Au₄RhSc₅ (P4/mmm, tetragonal) by DFT (r2SCAN) → lightness (L*) 65, CIELAB red-green coordinate a* 14, yellowness (b*) 12, chroma C* 18
BaIrO₆Pd (P312, trigonal) by r²SCAN and HSE06 → electronic dielectric constant 6.49, lattice contribution to the static dielectric constant 7.46, optical index n 2.55, optical birefringence 0.862, reflectance in the transparent region below the gap 0.190, high-frequency polarizability α∞ 21.1 Å³ per formula unit
CuNi₃Si₄U₂ (P4̄m2, tetragonal) by DFT (r2SCAN) → magnitude of the spin contribution to the uranium magnetic moment in the presence of SOC 1.98 μ_B
F₄Fr₂Zn (I4/mmm, tetragonal) by HSEsol+SOC → lowest ω_opt(Γ) (< 0 if imaginary) 47.94 cm⁻¹